triclinic Mg₅Ga₆O₁₄ in P-1, temperature: 300; r2SCAN meta-GGA; c-axis κ_lat at 300 K from first-principles Boltzmann transport (r²SCAN) 12.13 W/(m K)
tetragonal ZnSiSb₂ in I-42d, temperature: 300; r2SCAN meta-GGA; c-axis κ_lat at 300 K from first-principles Boltzmann transport (r²SCAN) 19.82 W/(m K)
rhombohedral molybdic anhydride in R-3, temperature: 300; r2SCAN meta-GGA; c-axis κ_lat at 300 K from first-principles Boltzmann transport (r²SCAN) 4.26 W/(m K)
tetragonal BaZnAsF in P4/nmm, temperature: 300, grain: 23; r2SCAN meta-GGA; c-axis κ_lat at 300 K from first-principles Boltzmann transport (r²SCAN) 3.17 W/(m K)